DFT results

When ZrNb₂CN₂ (No. 139) is calculated with DFT-PBEsol (remark: without LO-TO splitting), the highest phonon wavenumber at q = 0 (without LO–TO splitting) is 667 1/cm.
We ran PBE+U on Ca₂Ni₃F₁₂ (No. 148) and found that its computed direct gap Eg^dir is 1.64 eV.